DFT results

At the DFT (r2SCAN) level, Zr₃Ti₃Ge₂Si [P6̄2m, #189] shows an energy above hull of 0.0 meV/atom, a cohesive energy of 5.69 eV/atom, a states at Fermi level of 0.53 per eV per atom, an unenhanced Sommerfeld coefficient of 11.34 mJ/(mol K²) and a density of 6.07 g/cm³. At the DFT (r2SCAN) level, Sc₃Se₃S [I4₁32, #214] shows an energy above hull of 28 meV/atom, a cohesive energy of 5.23 eV/atom, a states at Fermi level of 0.42 per eV per atom, an unenhanced Sommerfeld coefficient of 6.86 mJ/(mol K²) and a density of 4.35 g/cm³. At the DFT (r2SCAN) level, A15 Ta₃Ge shows an energy above hull of 134 meV/atom, a cohesive energy of 7.13 eV/atom, a states at Fermi level of 1.21 per eV per atom, an unenhanced Sommerfeld coefficient of 11.36 mJ/(mol K²), a density of 14.99 g/cm³ and a formation energy with spin-orbit coupling of -0.201 eV/atom. When Ta3Ge (Fe3P type, I-4) is measured, the density is 14.83 g/cm³ (X-ray density, X-ray powder diffraction). At the DFT (r2SCAN) level, Sr₅Rh₁₉P₁₂ [P6̄2m, #189] shows an energy above hull of 14 meV/atom, a cohesive energy of 5.21 eV/atom, a states at Fermi level of 0.59 per eV per atom, an unenhanced Sommerfeld coefficient of 50.0 mJ/(mol K²) and a density of 8.24 g/cm³.